Calculated properties

HSE06 + SOC predicts that holes in silver tin phosphide Ag$_{3}$SnP$_{7}$ (P2$_{1}$/m) has a Seebeck coefficient at 900 K (doping 1e+18 per cm³) of 625 μV/K, a Seebeck coefficient at 900 K (doping 1e+19 per cm³) of 478 μV/K, a Seebeck coefficient at 900 K (doping 1e+20 per cm³) of 285 μV/K and a Seebeck coefficient at 900 K (doping 1e+21 per cm³) of 117 μV/K.

r²SCAN + SOC predicts that holes in AsSe2 (C2/m) (remark: The undoped crystal's own electrons and holes change the coefficient by 10 μV/K or more up to 10¹⁹ per cm³ at 900 K, and the second set's often at heavier doping and lower temperature too. Those values hang on the gap, and on giving electrons and holes the same relaxation time. r2SCAN usually makes a gap too narrow. HSE06 gives these bands a gap of 1.06 eV) has a Seebeck coefficient at 900 K (doping 1e+18 per cm³) of 182 μV/K, a Seebeck coefficient at 900 K (doping 1e+19 per cm³) of 400 μV/K, a Seebeck coefficient at 900 K (doping 1e+20 per cm³) of 233 μV/K and a Seebeck coefficient at 900 K (doping 1e+21 per cm³) of 102 μV/K.

r²SCAN + SOC predicts that holes in zinc zirconium niobium oxide ZnZrNb$_{2}$O$_{8}$ (P2) has a Seebeck coefficient at 900 K (doping 1e+18 per cm³) of 834 μV/K, a Seebeck coefficient at 900 K (doping 1e+19 per cm³) of 635 μV/K, a Seebeck coefficient at 900 K (doping 1e+20 per cm³) of 437 μV/K and a Seebeck coefficient at 900 K (doping 1e+21 per cm³) of 240 μV/K.

r²SCAN + SOC gives holes in Sr$_{2}$SiSe$_{2}$S$_{2}$ (P2$_{1}$/m) a Seebeck coefficient at 900 K (doping 1e+18 per cm³) of 647 μV/K, a Seebeck coefficient at 900 K (doping 1e+19 per cm³) of 450 μV/K, a Seebeck coefficient at 900 K (doping 1e+20 per cm³) of 257 μV/K and a Seebeck coefficient at 900 K (doping 1e+21 per cm³) of 89 μV/K.